Computed values

AuCs3Te (R-3, No. 148) by PBE → total spin moment per formula unit 0.00 μB
Sr3(BO3)2 (R-3c) by r2SCAN → magnetic moment 0.00 μB per formula unit